DFT results

r²SCAN predicts that monoclinic Rb3PuF6 (space group #14) has a magnetisation of 0.27 T.
r2SCAN+rVV10 predicts that tetragonal Rb2IrBrCl5 (space group #107) has a magnetisation of 0.049 T and a spin polarisation at Fermi level of -100 %.
r²SCAN gives orthorhombic V5Cr5P6 (space group #38) a magnetisation of 0.59 T and a spin polarisation at Fermi level of 11 %.
r2SCAN+U predicts that monoclinic RaSrCrAmO6 (space group #15) has a magnetisation of 0.083 T.
r²SCAN gives tetragonal Ni15Al4Ge (space group #123) a magnetisation of 0.21 T and a spin polarisation at Fermi level of -64 %.
r2SCAN+U predicts that rhombohedral Li4VCl6F (space group #160) has a magnetisation of 0.090 T.
r²SCAN predicts that tetragonal Sc2TiMnSi2 (space group #115) has a magnetisation of 0.15 T and a spin polarisation at Fermi level of -30 %.
r²SCAN predicts that hollandite-type KIr4O8 (space group #87) has a magnetisation of 0.22 T and a spin polarisation at Fermi level of -72 %.
r2SCAN+U gives trigonal Pb3Mn5V2O16 (space group #164) a magnetisation of 0.68 T.
r2SCAN+U+rVV10 gives FeNpI6 (space group P-31m) a magnetisation of 0.11 T.
r²SCAN predicts that tetragonal MnNi9In2 (space group #123) has a magnetisation of 0.59 T and a spin polarisation at Fermi level of -34 %.
r²SCAN gives rhombohedral Zr2CrZn16 (space group #160) a magnetisation of 0.18 T and a spin polarisation at Fermi level of 14 %.
r²SCAN predicts that orthorhombic YMgSn (space group #62) has a magnetisation of 0.089 T and a spin polarisation at Fermi level of 0.0 %.
r²SCAN predicts that triclinic WNi6Pt2 (space group #2) has a magnetisation of 0.23 T and a spin polarisation at Fermi level of -38 %.
r²SCAN predicts that Sc6PtSe2 (space group P-62m) has a magnetisation of 0.064 T and a spin polarisation at Fermi level of -12 %.
r²SCAN gives orthorhombic Sc2Zn3Sn (space group #69) a magnetisation of 0.035 T and a spin polarisation at Fermi level of -6 %.